crystal, symmetry, case, theory, thermopower S with 1e+18 carriers/cm³ at room temperature [uV/K], thermopower S with 1e+19 carriers/cm³ at room temperature [uV/K], thermopower S with 1e+20 carriers/cm³ at room temperature [uV/K], thermopower S with 1e+21 carriers/cm³ at room temperature [uV/K]
monoclinic lanthanum palladium scandium selenide LaPdScSe3, "P2_1/m, monoclinic", hole-type charge carriers, HSE06 + spin-orbit coupling, 374, 241, 94, 2